{"compound": "CaCoGe2", "space_group": "Cmcm", "method": "r²SCAN", "interband ε2 (3 eV)": 13, "interband ε2 (5 eV)": 9.3}
{"compound": "Ba5S4Te", "space_group": "Immm", "method": "MACE-MPA-0 (machine-learned potential)", "shear modulus (Hill average) [GPa]": 23.67, "Young's modulus (Hill average) [GPa]": 59.47, "highest zone-centre vibration of the computed cell [cm⁻¹]": 222.6, "Poisson's ratio (Hill average)": 0.256, "longitudinal speed of sound in a polycrystal [km/s]": 4.065, "transverse speed of sound in a polycrystal [km/s]": 2.327}
{"compound": "hexagonal RbMgF3", "space_group": "P63/mmc", "system": "interstitial F", "method": "HSE06", "transition level above valence band (+1/0) [eV]": 1.26, "transition level below conduction band (+1/0) [eV]": 8.04, "transition level above valence band (0/-1) [eV]": 3.08, "transition level below conduction band (0/-1) [eV]": 6.22}
{"compound": "Nb3FeRu2", "space_group": "Cmmm", "method": "r²SCAN", "volume [Å³ per atom]": 15.5}
{"compound": "ordered TiTe1.5Se1.5", "space_group": "Pm", "method": "r2SCAN+rVV10", "density of states within about 0.4 eV of the Fermi level [states/eV per atom]": 0.256}
{"compound": "wurtzite InSb", "system": "at a pressure of 1 GPa", "method": "r²SCAN", "enthalpy relative to the rocksalt structure [meV/atom]": -144.2}
{"compound": "Sn2ZrPbO6", "space_group": "P4mm", "system": "at a pressure of 2.5 GPa", "method": "LDA", "calculated smallest direct gap [eV]": 2.278}
{"compound": "Co2Pd2Pt5", "space_group": "P-1", "method": "r²SCAN", "elastic constant (C44) [GPa]": 67.3, "elastic constant (C55) [GPa]": 80.4, "elastic constant (C66) [GPa]": 78.8, "elastic constant (C14) [GPa]": 0.5, "elastic constant (C15) [GPa]": -21.8, "elastic constant (C16) [GPa]": -2.7}
{"compound": "ordered ZnSe0.875S0.125", "space_group": "F-43m", "system": "substitutional F impurity at the S site (F_S)", "method": "r2SCAN with HSE06 band edges", "transition level above valence band (+1/-1) [eV]": 2.00, "transition level below conduction band (+1/-1) [eV]": 0.47}
{"compound": "Ag2TiNbS4", "space_group": "P3", "method": "r2SCAN+rVV10", "volume [Å³ per atom]": 18.6}
{"compound": "Ca4GeN4", "space_group": "P21/c", "method": "r²SCAN", "bulk over shear modulus": 1.70, "longitudinal sound speed [km/s]": 6.83, "transverse sound speed [km/s]": 3.92, "mean sound speed [km/s]": 4.36, "Debye temperature [K]": 522, "minimum lattice thermal conductivity [W/(m K)]": 1.3}
{"compound": "C14H14BrNO4", "space_group": "P21", "method": "r2SCAN+rVV10", "formation energy [eV per atom]": -0.17}
{"compound": "BiSiTe3", "space_group": "R-3", "system": "at 300 kelvin", "method": "r2SCAN+rVV10", "median free path (heat carriers) [nm]": 52, "median speed (heat carriers) [km/s]": 1.4, "median lifetime (heat carriers) [ps]": 30}
{"compound": "VRu3Ir3", "space_group": "P63/m", "method": "r²SCAN", "calculated band gap [eV]": 0.00}
{"compound": "Ti3Mn3N", "space_group": "Fd-3m", "system": "double counting: fixed, bands: pbesol, kelvin: 600", "method": "PBEsol+DMFT at 600 K with a fixed double counting, paramagnetic", "paramagnet's gap by DMFT [eV]": 0.0, "mass enhancement by DMFT": 1.90, "electronic heat capacity coefficient γ by DMFT, per formula unit [mJ/(mol K²)]": 18.6, "paramagnet's largest lasting local moment along one axis by DMFT [μB]": 1.03, "largest instantaneous local moment along one axis by DMFT [μB]": 2.36}
{"compound": "Sc2GeO5", "space_group": "C2/c", "method": "r²SCAN", "elastic constant (C46) [GPa]": 2.0}
{"compound": "Ra(HF2)2", "space_group": "Fddd", "method": "r²SCAN", "formation energy [eV per atom]": -2.74}
{"compound": "Fr2NaCeF6", "space_group": "Fm-3m", "method": "HSE06", "calculated least direct gap [eV]": 4.12}
{"compound": "ordered Cd0.8Zn0.2Te", "space_group": "R3m", "method": "r2SCAN+rVV10", "lattice thermal conductivity in its best direction at 300 K by the Boltzmann equation in r2SCAN [W/(m K)]": 3.79}
{"compound": "CsTlFe2I8", "space_group": "P-3", "method": "r2SCAN+U+rVV10", "mean electron effective mass [electron masses]": 14.00}
{"compound": "NiCu6Zn5", "space_group": "Immm", "method": "r²SCAN", "unscreened plasma energy of free electrons [eV]": 7.27, "least unscreened plasma energy over polarisations [eV]": 6.64, "lowest plasmon [eV]": 12.31, "plasmonic quality −ε1/ε2 at 633 nm": 1.7, "sunlight absorbed by an opaque piece [%]": 22, "daylight through a 10 nm film [%]": 38}
{"compound": "Ir2Pt", "space_group": "P-3m1", "method": "r²SCAN", "interband ε2 (0.5 eV)": 180, "interband ε2 (0.75 eV)": 125, "interband ε2 (1 eV)": 75, "interband ε2 (1.25 eV)": 47, "interband ε2 (1.5 eV)": 39, "interband ε2 (2 eV)": 26}
{"compound": "Ba3WO6", "space_group": "R-3", "method": "r²SCAN", "bulk modulus [GPa]": 88}
{"compound": "NiCN2", "space_group": "P63/mmc", "system": "at 600 K", "method": "r²SCAN", "median free path (heat carriers) [nm]": 11, "median speed (heat carriers) [km/s]": 3.6, "median lifetime (heat carriers) [ps]": 2.4}